{"compound": "α-Cr₂Zr", "method": "PBEsol+DMFT", "electronic specific heat coefficient [mJ/(mol K²)]": 4.863}
{"compound": "Mo1 Ni1 Pt1 V1", "space_group": "Pmmm, No. 47", "method": "PBEsol+DMFT", "electronic specific heat coefficient [mJ/(mol K²)]": 11.028}
{"compound": "A15 Mo3Sn", "space_group": "Pm-3n", "method": "PBEsol+DMFT", "electronic specific heat coefficient [mJ/(mol K²)]": 6.408}
{"compound": "Co1 Cr2 Rh4 V1", "space_group": "I4/mmm, No. 139", "method": "PBEsol+DMFT", "electronic specific heat coefficient [mJ/(mol K²)]": 64.592}
{"compound": "Co2In2SnSb", "space_group": "Cm", "method": "PBEsol+DMFT", "electronic specific heat coefficient [mJ/(mol K²)]": 14.514}
{"compound": "NiAs-type NbS", "space_group": "P63/mmc", "system": "at 5 GPa", "method": "PBEsol+DMFT", "electronic specific heat coefficient [mJ/(mol K²)]": 3.534}
{"compound": "Hf4 N4 Nb1", "space_group": "I4/m, No. 87", "method": "PBEsol+DMFT", "electronic specific heat coefficient [mJ/(mol K²)]": 7.155}
{"compound": "As2 La1 Mg1 Ni2", "space_group": "P-3m1, No. 164", "method": "PBEsol+DMFT", "electronic specific heat coefficient [mJ/(mol K²)]": 8.676}
{"compound": "HfZrV2N4", "space_group": "P3m1", "method": "PBEsol+DMFT", "electronic specific heat coefficient [mJ/(mol K²)]": 19.088}
{"compound": "rhombohedral perovskite LaCuO₃", "system": "-1% uniaxial strain along [11-20]", "method": "PBEsol+DMFT", "electronic specific heat coefficient [mJ/(mol K²)]": 3.650}
{"compound": "Cd1 Cu3 Rh2", "space_group": "Cmmm, No. 65", "method": "PBEsol+DMFT", "electronic specific heat coefficient [mJ/(mol K²)]": 21.486}
{"compound": "Pt8 V1", "system": "(110)-oriented film, about 12 Å thick", "method": "PBEsol+DMFT", "electronic specific heat coefficient [mJ/(mol K²)]": 24.876}